Formula & Symmetry & Theory & Colour CIELAB (L*) & Colour CIELAB (a*) & Colour CIELAB (b*) & Colour CIELAB (C*) \\
\hline
tetragonal LaNiSiH & P4/nmm & DFT (r2SCAN) & 73 & 1 & 8 & 8 \\
orthorhombic LaSiF & Cmcm & DFT (r2SCAN) & 71 & -2 & 15 & 15 \\
orthorhombic La-Y-Pd-In compound LaYPd2In4 & Amm2 & DFT (r2SCAN) & 79 & -1 & 2 & 3 \\
AgAl & Pmmn & DFT (r2SCAN) & 89 & -1 & 3 & 3 \\
tetragonal CePuAs2 (cerium plutonium arsenide) & P4/mmm & r2SCAN+rVV10 & 67 & 0.00 & 3 & 3 \\
tetragonal Hf2MoRu5B2 (hafnium molybdenum ruthenium boride) & P4/mbm & DFT (r2SCAN) & 81 & 0.00 & 1 & 1 \\
monoclinic Y6GeBi2Te3 & C2/m & r2SCAN+rVV10 & 66 & 0.00 & 0.00 & 0.00 \\
Ti3Mn2Co & P4/mmm & DFT (r2SCAN) & 77 & 1 & -2 & 2 \\
orthorhombic La-Cu-Ga compound La3Cu9Ga2 & Immm & DFT (r2SCAN) & 82 & 1 & 6 & 6 \\
V4MoFe3 & Pmmm & DFT (r2SCAN) & 79 & 0.00 & -1 & 1 \\
γ′-trinickel aluminide & - & DFT (r2SCAN) & 85 & -1 & 4 & 4 \\
tetragonal Rh2PdSb (rhodium palladium antimonide) & I4/mmm & DFT (r2SCAN) & 81 & 2 & 3 & 3 \\
tetragonal YRh2Ge (yttrium rhodium germanide) & I4/mmm & DFT (r2SCAN) & 77 & 1 & 4 & 4 \\
monoclinic Rb4AuBr7 (rubidium gold bromide) & C2/m & r2SCAN+rVV10 & 54 & 3 & 33 & 34 \\
orthorhombic Zr-Ir-Pt compound Zr2Ir3Pt3 & Pmmm & DFT (r2SCAN) & 76 & 1 & -7 & 7 \\
orthorhombic Ba-Ca-Mg compound BaCaMg10 & Pmmm & DFT (r2SCAN) & 89 & 1 & 1 & 1 \\
hexagonal CuNb4S8 (copper niobium sulfide) & P63/mmc & DFT (r2SCAN) & 64 & -1 & -8 & 8 \\
monoclinic Mg-Ag-Au compound MgAg6Au5 & C2/m & DFT (r2SCAN) & 94 & -7 & 25 & 26 \\
tetragonal Sc-Ni-Ga compound Sc3Ni2Ga & P4/mmm & DFT (r2SCAN) & 71 & 2 & 1 & 2 \\
tetragonal Sc-Ni-Sn compound ScNi4Sn6 & I-42m & DFT (r2SCAN) & 80 & 0.00 & 4 & 4 \\
tetragonal La2Ir4ZnP3 (lanthanum iridium zinc phosphide) & P-4m2 & DFT (r2SCAN) & 74 & 0.00 & 1 & 1 \\
cubic Sm-Mn-Ga compound Sm2MnGa6 & Fm-3m & DFT (r2SCAN) & 79 & 1 & 1 & 1 \\
hexagonal La2PtCuGe2 (lanthanum platinum copper germanide) & P-6m2 & DFT (r2SCAN) & 68 & 17 & 3 & 17 \\
Sr2CaCu2 & P4/mbm & DFT (r2SCAN) & 82 & 1 & 6 & 6 \\